Calculated properties

| formula | space group | system | theory | remark | WF [eV] | observed |
|---|---|---|---|---|---|---|
| monoclinic Ni2BeSi (100) surface | P21, monoclinic | spin polarization neglected | r²SCAN | - | 4.65 | - |
| hexagonal Ti4SiC2 (10-10) surface | P63/mmc, hexagonal | - | r²SCAN | - | 3.64 | - |
| trigonal Mo2C (0001) surface | P-31m, trigonal | terminated by half a layer of C, with 3 Mo beneath | r²SCAN | - | 5.10 | Mo2C (phase not stated): work function = 4.74 eV |
| La2RhSn4 | Amm2 | (010) surface, 6.9 Å film | optB88-vdW | doubtful: the cell's symmetry or starting geometry may have kept it from a lower structure | 3.85 | - |
| tetragonal TaNiAl2 (110) surface | P4/mmm, tetragonal | 10.0 Å slab | HSE | - | 4.42 | - |
| Ag2CuSnSe4 | I-4 | (101) surface, ending in Se over Ag, Se and Sn | r²SCAN+rVV10 | - | 5.88 | - |
| fcc Cu (100) surface | - | Cu-terminated, with Cu beneath | r²SCAN | - | 4.56 | work function = 4.6 eV (single crystal, (100) face) |
| Au3In5Sb | Imm2 | (010) surface, 13.9 Å film | GGA-PBEsol | - | 4.28 | - |